First-principles data

molybdenum nickel germanide (MoNi₁₂Ge₃) (space group P4/mmm, tetragonal) by DFT-r2SCAN -> formation energy relative to the convex hull 28 meV per atom, cohesive energy 4.74 eV/atom, density of states at the Fermi energy 0.58 per eV per atom, γ_bare 21.9 mJ/(mol K²), density 9.45 g/cm3
magnesium ruthenium rhodium arsenide (Mg₂RuRhAs₂) (space group Ibam, orthorhombic) by DFT-r2SCAN -> formation energy relative to the convex hull 83 meV per atom, cohesive energy 4.02 eV/atom, density of states at the Fermi energy 0.43 per eV per atom, γ_bare 6.06 mJ/(mol K²), density 6.58 g/cm3